- Zr₃Ru₂Rh in P4/mmm: r2SCAN DOS(EF) 0.50 per eV per atom
- ordered YGe₀.₇₅Si₀.₂₅ in Pmm2: r2SCAN DOS(EF) 0.44 per eV per atom
- Mg6In5Bi in Cmmm: r2SCAN DOS(EF) 0.38 per eV per atom
- MnRuZn₂ in I4/mmm: r2SCAN DOS(EF) 0.33 per eV per atom
- Au₇In₃ in P3̄c1: r2SCAN DOS(EF) 0.24 per eV per atom
- Y₅ScAs₆ in C2/m: r2SCAN DOS(EF) 0.083 per eV per atom
- antiperovskite Ho₃AlC: r2SCAN DOS(EF) 0.10 per eV per atom
- SrPd₄BiAs₂ in P4/mmm: r2SCAN DOS(EF) 0.43 per eV per atom